Simulation summary

At the r2SCAN+rVV10 level, Na4Ce3PaSe8 (R-3m) shows a net moment of 5.00 μB/formula unit.